Calculated properties

## ZrTi<sub>2</sub>Pd<sub>8</sub> in C2/m
r2SCAN meta-GGA results
distance to the convex hull: 65 meV/atom
E<sub>coh</sub>: 5.01 eV per atom
DOS at the Fermi level: 0.57 per eV per atom
bare electronic specific heat coefficient γ: 14.7 mJ/(mol K²)
density ρ: 10.12 g/cm3

## Mg4PdAg in F-43m
r2SCAN meta-GGA results
distance to the convex hull: 0.0 meV/atom
E<sub>coh</sub>: 2.65 eV per atom
DOS at the Fermi level: 0.42 per eV per atom
bare electronic specific heat coefficient γ: 6.00 mJ/(mol K²)
density ρ: 4.54 g/cm3

## La2YHfP4 in P2/m
r2SCAN meta-GGA results
distance to the convex hull: 30 meV/atom
E<sub>coh</sub>: 5.69 eV per atom
DOS at the Fermi level: 0.22 per eV per atom
bare electronic specific heat coefficient γ: 4.16 mJ/(mol K²)
density ρ: 5.89 g/cm3
formation energy per atom including spin-orbit coupling: -1.708 eV per atom

## YMnNi<sub>2</sub> in R-3m
r2SCAN meta-GGA results
distance to the convex hull: 42 meV/atom
E<sub>coh</sub>: 4.45 eV per atom
DOS at the Fermi level: 0.49 per eV per atom
bare electronic specific heat coefficient γ: 4.60 mJ/(mol K²)
density ρ: 6.48 g/cm3

## YSc<sub>4</sub>Se<sub>5</sub> in Immm
r2SCAN meta-GGA results
distance to the convex hull: 38 meV/atom
E<sub>coh</sub>: 5.12 eV per atom
DOS at the Fermi level: 0.59 per eV per atom
bare electronic specific heat coefficient γ: 13.8 mJ/(mol K²)
density ρ: 5.22 g/cm3

## AuTi4N3 in P63/mmc
r2SCAN meta-GGA results
distance to the convex hull: 23 meV/atom
E<sub>coh</sub>: 6.15 eV per atom
DOS at the Fermi level: 0.34 per eV per atom
bare electronic specific heat coefficient γ: 6.32 mJ/(mol K²)
density ρ: 7.85 g/cm3
formation energy per atom including spin-orbit coupling: -1.595 eV per atom

## NaZn<sub>5</sub> in P6/mmm
r2SCAN meta-GGA results
distance to the convex hull: 33 meV/atom
E<sub>coh</sub>: 1.47 eV per atom
DOS at the Fermi level: 0.24 per eV per atom
bare electronic specific heat coefficient γ: 3.42 mJ/(mol K²)
density ρ: 5.82 g/cm3

## Ba<sub>2</sub>Ga<sub>3</sub>Al<sub>6</sub> in P-62m
r2SCAN meta-GGA results
distance to the convex hull: 56 meV/atom
E<sub>coh</sub>: 3.41 eV per atom
DOS at the Fermi level: 0.30 per eV per atom
bare electronic specific heat coefficient γ: 7.7 mJ/(mol K²)
density ρ: 4.34 g/cm3

## V<sub>5</sub>Si<sub>3</sub> (pentavanadium trisilicide) in I4/mcm
r2SCAN meta-GGA results
distance to the convex hull: 0.0 meV/atom
E<sub>coh</sub>: 5.29 eV per atom
DOS at the Fermi level: 0.58 per eV per atom
bare electronic specific heat coefficient γ: 10.88 mJ/(mol K²)
density ρ: 5.48 g/cm3
measured: density = 5.32 g/cm³ (tetragonal, calculated from X-ray cell)

## WMnCo<sub>2</sub> in P4/mmm
r2SCAN meta-GGA results
distance to the convex hull: 117 meV/atom
E<sub>coh</sub>: 5.16 eV per atom
DOS at the Fermi level: 0.65 per eV per atom
bare electronic specific heat coefficient γ: 6.08 mJ/(mol K²)
density ρ: 11.56 g/cm3
formation energy per atom including spin-orbit coupling: 0.008 eV per atom

## BaAl<sub>2</sub>Si<sub>2</sub> in I4/mmm
r2SCAN meta-GGA results
distance to the convex hull: 12 meV/atom
E<sub>coh</sub>: 4.07 eV per atom
DOS at the Fermi level: 0.19 per eV per atom
bare electronic specific heat coefficient γ: 2.20 mJ/(mol K²)
density ρ: 3.57 g/cm3

## Mn<sub>2</sub>PdTe<sub>6</sub> in P-31m
r2SCAN+rVV10 results
distance to the convex hull: 25 meV/atom
E<sub>coh</sub>: 3.30 eV per atom
DOS at the Fermi level: 0.39 per eV per atom
bare electronic specific heat coefficient γ: 8.28 mJ/(mol K²)
density ρ: 7.04 g/cm3
formation energy per atom including spin-orbit coupling: -0.365 eV per atom